Computed values

Experimentally, unstrained SiO2 (phase not stated) has a band gap of 9.0 eV (300 K). With vdW-DF-cx, we obtain for SiO2 [I41/amd] (+1% uniaxial strain along [100]) a calculated Eg of 5.3 eV.
With r2SCAN with spin–orbit coupling, we obtain for n-type carriers in rock-salt holmium bismuthide (remark: The undoped crystal's own electrons and holes change the coefficient by 10 μV/K or more up to 10²¹ per cm³ at 300 K, up to 10²¹ at 600 K and up to 10²¹ at 900 K, and the second set's often at heavier doping and lower temperature too. Those values hang on the overlap, and on giving electrons and holes the same relaxation time. r2SCAN can close a real gap. In the DFT code and without spin-orbit coupling, HSE06 gives these bands no gap) an absolute Seebeck coefficient S(T = 300 K) at doping level N = 1e+18 cm⁻³ of -6 μV K⁻¹, an absolute Seebeck coefficient S(T = 300 K) at doping level N = 1e+19 cm⁻³ of -6 μV K⁻¹, an absolute Seebeck coefficient S(T = 300 K) at doping level N = 1e+20 cm⁻³ of -7 μV K⁻¹ and an absolute Seebeck coefficient S(T = 300 K) at doping level N = 1e+21 cm⁻³ of -8 μV K⁻¹.
Calculations on BiSbTe3 [P21/m] with r2SCAN+rVV10 yield an energy above the ground-state hull of 40 meV per atom, a cohesive energy (E_coh) of 2.73 eV atom⁻¹, a crystal density of 6.68 g cm⁻³ and an energy of formation including the spin-orbit interaction of -0.117 eV atom⁻¹.
Calculations on rhombohedral RbHf3TiN5 [R-3m, no. 166] with r2SCAN yield an E_f of -1.7 eV atom⁻¹.
With r2SCAN with HSE06 band edges, we obtain for a F_S center in tetragonal AgGaSiS4 [I-4, no. 82] a ZPL position for hole capture by a center of charge 0 of 2.10 eV, a Franck-Condon shift dFC for capture of a hole by a center of charge 0 of 0.95 eV, a mean phonon energy Eph for capture of a hole by the 0 charge state of 28 meV, a Huang–Rhys factor S (lower bound, hole capture, q = 0) of 33.5, a classical barrier for nonradiative hole capture in charge state 0 of 0.35 eV and a PL peak position for radiative hole capture by the 0 charge state of 1.15 eV.
Calculations on a largely disordered CaCd gate on a-ZrO2 with r2SCAN (remark: a learned potential made the glass) yield a Φm,vac (separated metal slab) of 2.887 eV and an unrelaxed Wad of 2.992 J/m².
Calculations on tetragonal RhHf2N2 [I4/mmm, no. 139] with PBEsol with spin–orbit coupling yield a Drude plasma frequency in the a direction of 6.3 eV and a c-axis plasma frequency of 2.4 eV.
With r2SCAN+rVV10, we obtain for monoclinic C13H13CuN3O3 [P2_1, no. 4] an energy above the ground-state hull of 249 meV per atom, a cohesive energy (E_coh) of 4.94 eV atom⁻¹ and a crystal density of 1.65 g cm⁻³.
With r2SCAN+U, we obtain for monoclinic SrFeO2I [C2/m, no. 12] a CBM effective mass of 22.00 m₀.
With r2SCAN+rVV10 shifted to the HSE06 gap, we obtain for triclinic C9H7BN10 [P-1, no. 2] a static refractive index n(0) of 1.89, an optical permittivity ε_opt of 3.56, a real part of the complex refractive index at 589 nm of 1.96, a long-wavelength birefringence of 0.146, a Δn(589 nm) of 0.190 and a Vd of 16.
With r2SCAN+rVV10 with HSE06 band edges, we obtain for the 2D heterostructure LaOI/BiBrTe an electron barrier from BiBrTe into LaOI of 2.00 eV.
With r2SCAN, we obtain for Rh5Ir6Cu [Immm] a Vzz at the Cu nucleus of 1.01 ×10²¹ V/m², a η of the EFG at Cu of 0.24, an absolute value of the nuclear quadrupole coupling constant of copper of 5.37 MHz and a position of the highest-frequency peak in the copper NQR spectrum of 2.71 MHz.
Calculations on germanium-arsenic-tellurium-selenium glass (27 at.% Ge, 25 at.% As, 29 at.% Te and 19 at.% Se) with r2SCAN+rVV10 (remark: a learned potential made the glass) yield a mass per unit volume of 4.999 g cm⁻³, a Young's modulus of elasticity of 23.950 GPa, a mean coordination number ⟨r⟩ of 2.800, an average distance between bonded atoms of 2.539 Å and a formation energy relative to the pure elements of 0.004 eV atom⁻¹.
Calculations on monoclinic Ba2Cu2ZrS5 [C2/m, no. 12] with r2SCAN with spin–orbit coupling yield a valence-band spin-splitting energy of 0.00 meV, a valence-band spin-splitting strength αv of 0.00 eV Å, a spin-splitting energy ΔE (CB) of 0.00 meV and a coefficient α of the linear-in-k spin splitting in the conduction band of 0.00 eV Å.
With r2SCAN, we obtain for NiAg8 [I4/mmm] a DOS near EF (about ±0.4 eV) of 0.379 states/eV per atom.
Calculations on monoclinic RbKWS4 [P2_1/m, no. 11] with r2SCAN+rVV10 yield a hole effective mass along the b axis of 0.71 m₀, a mh at 3° to [100] of 1.3 m₀ and a hole effective mass at 3° from the c* axis of 29 m₀.
With HSEsol+SOC, we obtain for orthorhombic InAl4P4As [Imm2, no. 44] a calculated Eg of 1.8 eV.
With r2SCAN+rVV10, we obtain for rhombohedral manganese phosphorus trisulfide (MnPS3) [R-3, no. 148] a modulus of rigidity (G) of 19.6 GPa, a Young's modulus of elasticity of 48.8 GPa, a Poisson ratio of 0.25, a crystal density of 2.98 g cm⁻³, a K of 25.3 GPa and a universal anisotropy factor AU of 4.3.
Calculations on trigonal TlSrSbI6 [P312, no. 149] with r2SCAN+rVV10 yield an I 5p orbital occupancy per atom of 5.4 and an iodine 5p band centre (filled states only, valence band top at zero) of -1.68 eV.
Calculations on monoclinic HfZrC (100) [C2/m, no. 12] with r2SCAN yield an E_surf of 1.7 J/m².
With r2SCAN+U, we obtain for triclinic CaLaFeWO6 [P1, no. 1] a mean Bader atomic volume of calcium of 11.7 Å^3, a mean Bader atomic volume of lanthanum of 17.5 Å^3, a mean Bader atomic volume of iron of 9.3 Å^3, a mean Bader atomic volume of tungsten of 9.5 Å^3 and a mean Bader atomic volume of oxygen of 12.8 Å^3.
Calculations on trigonal Cd3Mg3S5Te [P3m1, no. 156] with HSE06 yield a calculated Eg of 1.0 eV.
With r2SCAN shifted to the HSE06 gap, we obtain for tetragonal GdCuOTe [P4/nmm, no. 129] a calculated onset–gap separation (E_onset − E_gap) of 0.49 eV, a direct optical absorption onset E_onset at 10 μm⁻¹ of 3.45 eV, a direct-transition absorption coefficient α(589 nm) of 0.00 per μm and a η_max of an ideal 0.5 μm thick solar cell (direct transitions only) of 8.1 %.
With r2SCAN, we obtain for hexagonal Sc3Ni2Ag3 [P-62m, no. 189] a width of the energy range where the principal components of Re ε differ in sign of 0.00 eV and an average interband ε₂ between 800 and 2500 nm of 36.
With r2SCAN shifted to the HSE06 gap, we obtain for AgIn(SeO4)2 [C2/m] a direct optical absorption onset E_onset at 1 μm⁻¹ of 3.44 eV, a calculated onset–gap separation (E_onset − E_gap) of 0.62 eV, a direct optical absorption onset E_onset at 10 μm⁻¹ of 5.19 eV, a direct-transition absorption coefficient α(589 nm) of 0.00 per μm and a η_max of an ideal 0.5 μm thick solar cell (direct transitions only) of 1.7 %.
With r2SCAN+rVV10, we obtain for tetragonal CsKNaAlH2F4 [I-4m2, no. 119] a calculated Eg of 6.1 eV.
With r2SCAN+rVV10, we obtain for ferroelectric orthorhombic ZrO2 (100) on a BaS3 (001) substrate a work per unit area to separate the interface into two free surfaces of 0.54 J/m², a closest atomic contact across the interface of 2.75 Å and an interface dipole of 0.06 eV.
Calculations on RbCd4As2P [R-3m] with r2SCAN+rVV10 yield a Vzz at the Rb nucleus of -3.62 ×10²¹ V/m², a η of the EFG at Rb of 0.00, an absolute value of the nuclear quadrupole coupling constant of rubidium of 11.7 MHz, a position of the highest-frequency peak in the rubidium NQR spectrum of 5.84 MHz, a Vzz at the As nucleus of 3.74 ×10²¹ V/m² and a η of the EFG at As of 0.00.
With r2SCAN, we obtain for tetragonal aluminum niobate (AlNbO4) [I4_1md, no. 109] an E_f of -3.0 eV atom⁻¹.
With r2SCAN+rVV10, we obtain for the (100) surface of MnNbS5 [P21/m] (ending in S over S, S and Nb) an outward shift δz of outer S atoms with respect to mid-slab of 0.00 Å.
With r2SCAN with spin–orbit coupling, we obtain for p-type carriers in orthorhombic TiNiSi [Pnma, no. 62] (remark: The undoped crystal's own electrons and holes change the coefficient by 10 μV/K or more up to 10²¹ per cm³ at 300 K, up to 10²¹ at 600 K and up to 10²¹ at 900 K, and the second set's often at heavier doping and lower temperature too. Those values, of which some even have their sign reversed, hang on the overlap, and on giving electrons and holes the same relaxation time. HSE06 gives these bands no gap) an absolute Seebeck coefficient S(T = 900 K) at doping level N = 1e+18 cm⁻³ of -32 μV K⁻¹, an absolute Seebeck coefficient S(T = 900 K) at doping level N = 1e+19 cm⁻³ of -32 μV K⁻¹, an absolute Seebeck coefficient S(T = 900 K) at doping level N = 1e+20 cm⁻³ of -28 μV K⁻¹ and an absolute Seebeck coefficient S(T = 900 K) at doping level N = 1e+21 cm⁻³ of 8 μV K⁻¹.
Calculations on monoclinic LaYPd2 [P2_1/m, no. 11] with r2SCAN yield a mean Bader atomic volume of lanthanum of 23.3 Å^3, a mean Bader atomic volume of yttrium of 16.4 Å^3 and a mean Bader atomic volume of palladium of 27.9 Å^3.